DFT results

Formula	Symmetry	Functional	Result
Y<sub>6</sub>Mg<sub>23</sub>Rh	Fm-3m	DFT (r2SCAN)	volume of the conventional unit cell (120 atoms) 2923 Å³; volume per atom 24.36 Å³
Sn<sub>3</sub>Si<sub>5</sub>C<sub>4</sub>	Pm	PET-MAD-S 1.6 (machine-learned potential)	volume of the conventional unit cell 193.1 Å³; number of atoms in the cell 12
B31 rhodium germanide	-	DFT (r2SCAN)	volume of the unit cell (Z = 4) 120.8 Å³
chalcopyrite AgTlSe2	I-42d	MS-PBEl	cell volume 473.6 Å³; number of atoms in the cell 16; volume per atom 29.60 Å³
Tl2HfF6	P-3m1	DFT (r2SCAN)	cell volume V 155.0 Å³; number of atoms in the cell 9
Ag3TeO3F3	R3	DFT-PBEsol	cell volume V (hexagonal axes, 30 atoms) 425.9 Å³; volume per atom 14.20 Å³
fluorite-type PtAl2	Fm-3m	SCAN	unit cell volume 202.1 Å³; number of formula units Z 4
Cu2GaAlTe4	I-4	hybrid DFT (HSE06)	volume of the unit cell 442.6 Å³; number of formula units Z 2
C9H7P3	P-1	rVV10	unit cell volume 492.0 Å³; number of formula units Z 2
Ru<sub>3</sub>Ni	Pmm2	MACE-MPA-0 (machine-learned potential)	cell volume 52.77 Å³; number of formula units Z 1
tetragonal perovskite BTO	-	MACE-MPA-0 (machine-learned potential)	cell volume V (Z = 1) 67.18 Å³
KRbAuBr<sub>3</sub>F	Pm	optB88-vdW	conventional cell volume (7 atoms) 206.3 Å³; volume per atom 29.47 Å³
Sn<sub>3</sub>Ge<sub>3</sub>Si<sub>2</sub>	Pmm2	DFT (r2SCAN)	unit-cell volume 211.7 Å³; number of atoms in the cell 8
vacancy-ordered double perovskite cesium tin(IV) bromide	Fm-3m	DFT-PBEsol	volume of the unit cell 1262 Å³; number of atoms in the cell 36
Mg2SnSe3	Immm	DFT (r2SCAN)	cell volume 277.2 Å³; number of atoms in the cell 12; volume per atom 23.10 Å³
HfZr	R-3m	PET-OMAD-S (machine-learned potential)	unit cell volume (hexagonal axes) 131.3 Å³; number of formula units Z 3